Formula & Space group & Theory & Calculated excess of the least direct gap over the band gap by DD-RSH-CAM [eV] \\
\hline
Zn4Ta2O9 & P-3c1, No. 165 & DD-RSH-CAM with spin-orbit coupling & 0.08 \\
InAlSe3 & P61, No. 169 & DD-RSH-CAM with spin-orbit coupling & 0.06 \\
K2In2Te3 & C2/m, No. 12 & DD-RSH-CAM with spin-orbit coupling & 0.00 \\